DFT-r2SCAN run on double perovskite YNMO, temperature: 300 (remark: without scattering by spins) finished: maximum directional lattice thermal conductivity at room temperature from the Boltzmann transport equation with r2SCAN = 8.10 W/(m K), r2SCAN-BTE orientationally averaged lattice thermal conductivity at room temperature in the isotopically pure limit = 7.52 W/(m K), κph,a (300 K, r2SCAN BTE) = 7.32 W/(m K), κL along b at room temperature (r2SCAN, phonon BTE) = 7.06 W/(m K), phonon thermal conductivity along the c axis at room temperature from r2SCAN Boltzmann transport calculations = 8.09 W/(m K)
DFT-HSE06 run on trigonal Zn₄B₂S₆O₂₅ (P3̄, No. 147) finished: ε_inf = 2.64, n = 1.63, refractive index anisotropy (Δn) = 0.008, R (below Eg) = 0.057, electronic contribution to the polarizability = 35.2 Å³ per formula unit